Calculated properties

Crystal  Space group  System  Theory  Result
ZnO  -  nickel interstitial (Ni$_{\mathrm{i}}$)  the study of a defect (r2SCAN, against HSE06's band edges)  formation energy of the defect with the Fermi level at mid-gap, under growth conditions that favour it 1.53 eV; formation energy of the interstitial with the Fermi level at midgap, referenced to the pure element 1.53 eV
layered perovskite Ca$_3$Ti$_2$O$_7$  -  potassium replacing calcium (K$_{\mathrm{Ca}}$)  the study of a defect (r2SCAN, against HSE06's band edges)  formation energy of the defect with the Fermi level at mid-gap, under growth conditions that favour it 0.96 eV
wolframite-type GaTaO4  P2/c  interstitial Ne  the study of a defect (r2SCAN, against HSE06's band edges)  formation energy of the defect with the Fermi level at mid-gap, under growth conditions that favour it 3.83 eV; formation energy of the interstitial with the Fermi level at midgap, referenced to the pure element 3.83 eV
Ag$_3$S$_2$O$_7$  P-1  nitrogen replacing oxygen (N$_{\mathrm{O}}$)  the study of a defect (r2SCAN, against HSE06's band edges, with one trapped carrier's self-interaction removed)  formation energy of the defect with the Fermi level at mid-gap, under growth conditions that favour it 2.20 eV